{"compound": "ZrIr3/ZnO(0001) interface", "method": "r2SCAN with HSE06 band edges", "remark": "this method failed its lab check", "Schottky barrier to the conduction band [eV]": -1.15, "Schottky barrier to the valence band [eV]": 3.65}
{"compound": "ZrSiTe contact to GaTe monolayer", "method": "r2SCAN+rVV10 with HSE06 band edges", "remark": "this method failed a lab check: a barrier's change between two contacts, against spectra", "Schottky barrier to the conduction band [eV]": 1.31, "Schottky barrier to the valence band [eV]": 0.808}
{"compound": "ZrC/GaSb(001) interface", "method": "r2SCAN with HSE06 band edges", "remark": "this method failed a lab check: a barrier's change between two contacts on one III–V crystal; this method failed a lab check: a barrier's change between two nitrides or other such compounds on Si or Ge", "Schottky barrier to the conduction band [eV]": 0.26, "Schottky barrier to the valence band [eV]": 0.28}
{"compound": "Zr-terminated orthorhombic perovskite-structured SrZrO3(101)–Ni(111) interface", "method": "r2SCAN+rVV10 with HSE06 band edges", "Schottky barrier to the conduction band [eV]": 2.37}
{"compound": "VGe2/Ge(001) interface", "method": "r2SCAN with HSE06 band edges", "Schottky barrier to the conduction band [eV]": 0.600, "Schottky barrier to the valence band [eV]": 0.0522}
{"compound": "TiSi/Si(111) interface, with In segregated at the interface", "method": "r2SCAN with HSE06 band edges", "remark": "this method failed its lab check", "Schottky barrier to the conduction band [eV]": 0.51, "Schottky barrier to the valence band [eV]": 0.61}
{"compound": "Ni5Ga3 on InGaAs2(001)", "method": "r2SCAN with HSE06 band edges", "remark": "this method failed its lab check", "Schottky barrier to the conduction band [eV]": 0.01, "Schottky barrier to the valence band [eV]": 0.51}
{"compound": "YCu5/AlGaAs2(001) interface", "method": "r2SCAN with HSE06 band edges", "remark": "this method failed its lab check", "Schottky barrier to the conduction band [eV]": 0.70, "Schottky barrier to the valence band [eV]": 1.04}
{"compound": "cubic SrTl(110)/rhombohedral Ga7Te10(01-12) stack", "method": "r2SCAN+rVV10 with HSE06 band edges", "remark": "this method failed a lab check: a barrier's change between two metals on one substrate", "Schottky barrier to the conduction band [eV]": 0.65, "Schottky barrier to the valence band [eV]": 0.84}
{"compound": "hexagonal MnSb(10-10)/hexagonal SrCuAs(10-12) stack", "method": "r2SCAN+rVV10 with HSE06 band edges", "remark": "this method failed a lab check: a barrier's change between two metals on one substrate", "Schottky barrier to the conduction band [eV]": 0.56, "Schottky barrier to the valence band [eV]": -0.04}
{"compound": "tetragonal Co2B(110)/hexagonal CdSe(10-10) stack", "method": "r2SCAN+rVV10 with HSE06 band edges", "remark": "this method failed a lab check: a barrier's change between two metals on one substrate", "Schottky barrier to the conduction band [eV]": 0.14, "Schottky barrier to the valence band [eV]": 1.32}
{"compound": "Pt2Ge/BeTe(110) interface", "method": "r2SCAN with HSE06 band edges", "remark": "this method failed a lab check: a barrier's change between two contacts on one III–V crystal; this method failed a lab check: a barrier's change between two nitrides or other such compounds on Si or Ge", "Schottky barrier to the conduction band [eV]": 1.75, "Schottky barrier to the valence band [eV]": 0.659}
{"compound": "cubic ZrN(100)/cubic RbCl(100) stack", "method": "r2SCAN+rVV10 with HSE06 band edges", "remark": "this method failed a lab check: a barrier's change between two metals on one substrate", "Schottky barrier to the conduction band [eV]": 0.241, "Schottky barrier to the valence band [eV]": 6.05}
{"compound": "hexagonal Pr(0001)/scheelite CaWO4(112) stack", "method": "r2SCAN+rVV10 with HSE06 band edges", "remark": "this method failed a lab check: a barrier's change between two metals on one substrate; 4f levels left out", "Schottky barrier to the conduction band [eV]": 0.822, "Schottky barrier to the valence band [eV]": 4.76}
{"compound": "Hf2Au/diamond(110) interface", "method": "r2SCAN with HSE06 band edges", "remark": "this method failed its lab check", "Schottky barrier to the conduction band [eV]": 4.31, "Schottky barrier to the valence band [eV]": 0.98}
{"compound": "PdCu3/α-Ga2O3(11-20) interface", "method": "r2SCAN with HSE06 band edges", "remark": "this method failed its lab check", "Schottky barrier to the conduction band [eV]": 1.58, "Schottky barrier to the valence band [eV]": 3.05}
{"compound": "MoB on BAs(001)", "method": "r2SCAN with HSE06 band edges", "remark": "this method failed its lab check", "Schottky barrier to the conduction band [eV]": 1.42, "Schottky barrier to the valence band [eV]": 0.34}
{"compound": "AuCu3/O-terminated diamond(001) interface", "method": "r2SCAN with HSE06 band edges", "remark": "this method failed its lab check", "Schottky barrier to the conduction band [eV]": 3.08, "Schottky barrier to the valence band [eV]": 2.22}
{"compound": "orthorhombic NiGe(001)/orthorhombic CsS(010) stack", "method": "r2SCAN+rVV10 with HSE06 band edges", "remark": "this method failed a lab check: a barrier's change between two metals on one substrate", "Schottky barrier to the conduction band [eV]": 1.53, "Schottky barrier to the valence band [eV]": 1.17}
{"compound": "NiSi2(110)/Si(110) interface with Ge substituted for Si", "system": "incorporated dose: 1.59x10^14 at/cm2", "method": "DFT (r2SCAN)", "remark": "an idealized interface; this method failed its lab check", "electron barrier height [eV]": 0.33, "p-type Schottky barrier height [eV]": 0.45}
{"compound": "Fm-3m Al(100) on Fm-3m CaS(100), fit 2", "method": "r2SCAN+rVV10 with HSE06 band edges", "remark": "this method failed a lab check: a barrier's change between two metals on one substrate", "Schottky barrier to the conduction band [eV]": 1.18, "Schottky barrier to the valence band [eV]": 2.21}
{"compound": "amorphous Y0.7Si0.3O1.65 on GaN", "method": "r2SCAN with hybrid band edges", "remark": "a learned potential made the glass; this method failed a lab check: barrier for electrons", "conduction-band offset ΔE_c (barrier for electrons) [eV]": 2.27}
{"compound": "IrTe2/3C-SiC(110) interface", "method": "r2SCAN with HSE06 band edges", "remark": "this method failed its lab check", "Schottky barrier to the conduction band [eV]": 0.71, "Schottky barrier to the valence band [eV]": 1.51}
{"compound": "W/diamond(001) interface", "method": "r2SCAN with HSE06 band edges", "remark": "this method failed its lab check", "Schottky barrier to the conduction band [eV]": 3.91, "Schottky barrier to the valence band [eV]": 1.39}
{"compound": "rock salt-structured ScN(001)–Cr(110) interface", "method": "r2SCAN+rVV10 with HSE06 band edges", "Schottky barrier to the conduction band [eV]": -0.58}
{"compound": "P63/mmc Ti2AlC(0001) on P3121 Te(10-10)", "method": "r2SCAN+rVV10 with HSE06 band edges", "remark": "this method failed a lab check: a barrier's change between two metals on one substrate", "Schottky barrier to the conduction band [eV]": 0.313, "Schottky barrier to the valence band [eV]": 0.0987}
{"compound": "TiSi2/GaN(000-1) interface", "method": "r2SCAN with HSE06 band edges", "remark": "this method failed its lab check", "Schottky barrier to the conduction band [eV]": 0.52, "Schottky barrier to the valence band [eV]": 2.64}
{"compound": "amorphous Ga0.8Ge0.2O1.6–GaN interface", "method": "r2SCAN with hybrid band edges", "remark": "a learned potential made the glass; this method failed a lab check: barrier for electrons", "conduction-band offset ΔE_c (barrier for electrons) [eV]": 0.531}
{"compound": "amorphous Y0.6Mg0.4O0.79N0.34–4H-SiC interface", "method": "r2SCAN with hybrid band edges", "remark": "a learned potential made the glass; this method failed a lab check: barrier for electrons", "conduction-band offset ΔE_c (barrier for electrons) [eV]": -0.396}
{"compound": "Fm-3m Pt(100) on Cm B4C(010)", "method": "r2SCAN+rVV10 with HSE06 band edges", "remark": "this method failed a lab check: a barrier's change between two metals on one substrate", "Schottky barrier to the conduction band [eV]": 2.64, "Schottky barrier to the valence band [eV]": 1.14}
{"compound": "scheelite-structured CaMoO4(001)–Au(111) interface", "method": "r2SCAN+rVV10 with HSE06 band edges", "Schottky barrier to the conduction band [eV]": 1.15}
{"compound": "P63/mmc Ti(0001) on Cm ScAl3N4(010) [wurtzite (11-20)]", "method": "r2SCAN+rVV10 with HSE06 band edges", "remark": "this method failed a lab check: a barrier's change between two metals on one substrate", "Schottky barrier to the conduction band [eV]": 1.93, "Schottky barrier to the valence band [eV]": 3.11}